First-principles data

Task: estimate the DFT-PBEsol result for CaGaP (P4/nmm).
Answer: unit cell volume 134.9 Å³ and number of formula units Z 2

Q: What does DFT-r2SCAN give for hexagonal SmPtP (P-6m2)?
A: The unit cell volume is 59.43 Å³ and the number of formula units Z is 1.

Q: What does r2SCAN+rVV10 give for MgTeO4 (P2/c)?
A: The unit-cell volume is 130.8 Å³ and the number of atoms in the cell is 12.

Q: What does DFT-r2SCAN give for monoclinic Ag2Al6AsP3S4 (Pm)?
A: The volume of the unit cell is 339.8 Å³, the number of atoms in the cell is 16 and the volume per atom is 21.24 Å³.

Q: What does DFT-PBEsol give for bialkali antimonide CsK2Sb?
A: The volume of the unit cell (16 atoms) is 625.8 Å³.

Task: estimate the DFT-PBEsol result for orthorhombic Ca2ZnO3 (Immm).
Answer: conventional cell volume 152.0 Å³, number of formula units Z 2 and volume per atom 12.66 Å³

Q: What does DFT-PBEsol give for trigonal Nb2WMoC4 (P3m1)?
A: The volume of the unit cell is 85.97 Å³, the number of formula units Z is 1 and the volume per atom is 10.75 Å³.

Task: estimate the DFT-r2SCAN result for Cu2SbF8 (C2/m).
Answer: cell volume 289.1 Å³ and number of formula units Z 2

Q: What does PET-MAD-S 1.6 (machine-learned potential) give for orthorhombic CuZnSn (Fmmm)?
A: The cell volume (24 atoms) is 442.6 Å³ and the volume per atom is 18.44 Å³.

Q: What does CHGNet 0.3.0 (machine-learned potential) give for chalcopyrite silver aluminium sulfide?
A: The unit cell volume (Z = 4) is 346.7 Å³ and the volume per atom is 21.67 Å³.

Q: What does SG4 give for GeSi8C (R3m)?
A: The volume of the unit cell (hexagonal axes) is 542.3 Å³ and the number of formula units Z is 3.

Task: estimate the rev-vdW-DF2 result for hexagonal hafnium trichloride (P6_3/mcm).
Answer: cell volume V 204.2 Å³, number of atoms in the cell 8 and volume per atom 25.53 Å³

Task: estimate the SevenNet-l3i5 (machine-learned potential) result for triclinic Ag5AuIn4Sb4 (P-1) (remark: doubtful: the cells may differ in a second way, such as a distortion that only some of them made, so their differences needn't come from the stated change).
Answer: cell volume V 348.4 Å³ and number of formula units Z 1

Task: estimate the DFT-r2SCAN result for PdCu4Zn2Sn (R3m).
Answer: unit cell volume (hexagonal axes) 329.8 Å³ and number of atoms in the cell 24

Task: estimate the DFT-HSE06 result for rhombohedral ScRhO3 (R-3).
Answer: unit cell volume (hexagonal axes, 30 atoms) 331.2 Å³

Task: estimate the r2SCAN+rVV10 result for Na2CO3 (P63/mmc).
Answer: volume of the conventional unit cell 140.6 Å³ and number of formula units Z 2

Q: What does MACE-MPA-0 (machine-learned potential) give for tetragonal Hf3SnO8 (P4/mmm)?
A: The unit cell volume (12 atoms) is 131.4 Å³.

Q: What does MACE-MPA-0 (machine-learned potential) give for silicon-XII (remark: doubtful)?
A: The volume of the conventional unit cell (hexagonal axes, 24 atoms) is 441.9 Å³.

Task: estimate the MS2 result for AlB2-type lutetium diboride.
Answer: volume of the conventional unit cell (3 atoms) 32.94 Å³ and volume per atom 10.98 Å³

Task: estimate the PET-MAD-S 1.6 (machine-learned potential) result for orthorhombic InGeTe2 (Imma).
Answer: volume of the unit cell 910.5 Å³ and number of atoms in the cell 32

Task: estimate the DFT-r2SCAN result for rhombohedral lithium nitrate (R3m).
Answer: unit cell volume (hexagonal axes, 15 atoms) 164.4 Å³

Task: estimate the DFT-r2SCAN result for Heusler Ru2TaAl.
Answer: unit-cell volume 232.2 Å³ and number of atoms in the cell 16

Q: What does PBE+D3(BJ) give for hexagonal gallium(II) sulfide (P-6m2)?
A: The conventional cell volume (8 atoms) is 171.1 Å³ and the volume per atom is 21.39 Å³.

Task: estimate the DFT-r2SCAN result for trigonal Zr3TaC2 (P-3m1).
Answer: unit-cell volume (Z = 2) 196.1 Å³ and volume per atom 16.34 Å³